Computed values

CoSi2 on Si(001), with segregated Ti by r2SCAN with HSE06 band edges (remark: this method failed its lab check) => electron barrier 0.57 eV, hole barrier 0.55 eV